DFT results

Compound	Space group	Method	Remark	Energy of mixing from Cd2AlPN4 and Cd2AlAsN4 in the Pmn21 structure [meV/atom]
Cd$_4$Al$_2$AsPN$_8$	Pm	HSE06	doubtful: it includes the strain energy of another functional's geometry	5.183